Simulation summary

| Formula | Space group | Theory | Result |
|---|---|---|---|
| Ba3AlN3 | C2/m | r2SCAN meta-GGA | conventional cell volume 544.3 Å³; number of formula units Z 4 |
| Rb2PtBr4 | P4/mmm | r²SCAN+rVV10 | unit cell volume (Z = 1) 250.3 Å³ |
| HfSn3O8 | I-42m | GGA-PBEsol | unit cell volume 272.1 Å³; number of atoms in the cell 24 |
| SbCl5 | P6_3/mmc | MACE-MPA-0+D3(BJ) (machine-learned potential) | cell volume (12 atoms) 369.4 Å³ |
| K2AgI3 | P-3m1 | PET-MAD-S 1.6 (machine-learned potential) | unit cell volume 228.1 Å³; number of formula units Z 1 |
| TiRu3Al2 | Cmmm | r²SCAN+SOC | cell volume V 163.8 Å³; number of atoms in the cell 12 |
| Hf4InC2S | P-6m2 | r2SCAN meta-GGA | cell volume V (8 atoms) 129.8 Å³; volume per atom 16.23 Å³ |
| La2AgGa3 | P3m1 | HISS+SOC | cell volume V 143.9 Å³; number of atoms in the cell 6; volume per atom 23.99 Å³ |